Formula  Symmetry  System  Method  Remark  Result  measured
SnCuKTe3  P21/m, no. 11  -  r²SCAN+rVV10  -  Sn 5p PDOS per atom integrated over occupied states 2.2; Te 5s PDOS per atom integrated over occupied states 1.8; normalized first moment of the occupied Te 5s projected density of states about EF -11.13 eV; Te 5p PDOS per atom integrated over occupied states 4.6; normalized first moment of the occupied Te 5p projected density of states about EF -2.51 eV  -
FeTa3N  Cmcm, no. 63  -  r²SCAN + spin-orbit coupling  -  orbital moment of Fe for a-axis magnetisation 0.093 μB; orbital magnetic moment of iron with spins along the b axis 0.096 μB  -
RuMoHf2  P4/mmm, no. 123  -  vdW-DF2  without LO-TO splitting  maximum zone-center phonon frequency (no LO-TO splitting) 196 cm^-1  -
ReTlCl6  C2/c, no. 15  -  r²SCAN+rVV10  -  N(EF) with SOC 0.44 per eV per atom  -
Ag2KPSeS3  Cm, no. 8  -  r²SCAN shifted to the HSE06 gap  -  theoretical E_onset − Eg 1.14 eV; E_onset (direct absorption, α = 10/μm) 3.40 eV; direct optical absorption coefficient α at λ = 589 nm 0.00 per μm; ideal solar conversion efficiency of a 0.5 micron thick PV cell without phonon-assisted absorption 2.3 %  -
chalcopyrite AgGaSe2  I-42d  interstitial H  r²SCAN+rVV10 with HSE06 band edges  -  trap level Et − Ev (-1/+1) 1.15 eV; trap depth Ec − Et (-1/+1) 0.29 eV  -
Au3Ba6O  Cmc21, no. 36  -  r2SCAN  -  11 component of the elastic stiffness tensor in Voigt notation 36.7 GPa; 12 component of the elastic stiffness tensor in Voigt notation 14.0 GPa; 13 component of the elastic stiffness tensor in Voigt notation 15.9 GPa; 22 component of the elastic stiffness tensor in Voigt notation 39.0 GPa; 23 component of the elastic stiffness tensor in Voigt notation 13.4 GPa; 33 component of the elastic stiffness tensor in Voigt notation 42.1 GPa  -
Au6ZrHf  C2/m, no. 12  -  r2SCAN  -  theoretical fundamental gap including spin–orbit effects 0.00 eV  -
Al4PtRu2Ni  R-3m, no. 166  -  r2SCAN  -  interband contribution to ε2 at 0.5 eV 41; interband contribution to ε2 at 0.75 eV 28; interband contribution to ε2 at 1 eV 24; interband contribution to ε2 at 1.25 eV 22; interband contribution to ε2 at 1.5 eV 19; interband contribution to ε2 at 2 eV 15  -
Ba2ZnB2O6  R-3m, no. 166  -  r2SCAN  -  m*_DOS (electrons) 0.47 m_0; electron effective density of states (Nc) at 300 K 8e+18 cm^-3; energy difference between the first and second conduction bands 1.11 eV; valence-band hole effective mass 1.7 m_0; hole DOS effective mass 1.9 m_0; valence band effective density of states Nv at 300 K 6.7e+19 cm^-3  -
Al2Ru3Si3  P-1, no. 2  -  r²SCAN shifted to the HSE06 gap  -  theoretical E_onset − Eg 0.02 eV; E_onset (direct absorption, α = 10/μm) 1.31 eV; direct optical absorption coefficient α at λ = 589 nm 34 per μm; ideal solar conversion efficiency of a 0.5 micron thick PV cell without phonon-assisted absorption 18.3 %  -
Bi2OSF2  Pmc21  -  r²SCAN+rVV10  -  average net Bader charge per Bi atom 1.86 e; average net Bader charge per O atom -1.23 e; average net Bader charge per S atom -0.90 e; average net Bader charge per F atom -0.80 e  -
V(111) slab  Im-3m, no. 229  3.4 Å thick  HSE06  doubtful: it includes the strain energy of another functional's geometry  surface energy per unit area 2.53 J/m2  V (bcc, Im-3m): mean surface energy 2.5 J/m²
In7N6As  P1, no. 1  -  PBEsol  -  density of electronic states g(E) within roughly 0.4 eV on either side of the Fermi level 0.066 states/eV per atom  -
TaSnO3  C2, no. 5  -  HSE06 + spin-orbit coupling  -  intrinsic Seebeck coefficient at 300 K with DOS scattering -36 uV/K; intrinsic Seebeck coefficient at 600 K with DOS scattering -91 uV/K; intrinsic Seebeck coefficient at 900 K with DOS scattering -108 uV/K  -
C4H8Br2CdN8  P21/c, no. 14  -  r²SCAN+rVV10  without LO-TO splitting  maximum zone-center phonon frequency (no LO-TO splitting) 3612 cm^-1  -
NASICON-type NaZr2As3O12  -  300 K  r2SCAN  -  κL along a 1.7 W m⁻¹ K⁻¹; phonon thermal conductivity along b 1.7 W m⁻¹ K⁻¹  -
HgMgNaF5  C2/c, no. 15  -  r2SCAN  -  ΔHf -2.71 eV atom⁻¹  -
Al2Au3Sr  P6/mmm, no. 191  -  PBEsol  doubtful  density of electronic states g(E) within roughly 0.2 eV on either side of the Fermi level 0.368 states/eV per atom  -
BiLa2H2I  P-3m1, no. 164  -  r2SCAN  -  first-neighbor distance r(La–H) 2.49 Å; first-neighbor distance r(La–Bi) 3.25 Å; first-neighbor distance r(H–I) 3.35 Å  -
FeLa3O6  Cmc21, no. 36  -  r²SCAN+U  -  maximum local moment m_max 3.74 μB; μ_0M_s 0.37 T; min(E_non-FM) − EFM 1 meV per magnetic atom  -
K2SeCl2Br4  I4/m, no. 87  -  r²SCAN0  -  theoretical bandgap 3.43 eV  -
TaIrO4  I41md, no. 109  -  r2SCAN  -  theoretical direct band gap with SOC 1.26 eV  -
AgFe4Nb  F-43m, no. 216  -  r2SCAN  -  ΔHf 0.11 eV atom⁻¹  -